Computed values

Formula  Symmetry  Case  Method  Occupied surface-state level above the bulk VBM [eV]  Mean in-plane tensile surface stress [N/m]
strontium pyroborate  P21/c  (100) face, O-terminated, with Sr and O beneath  r²SCAN  0.13  -0.6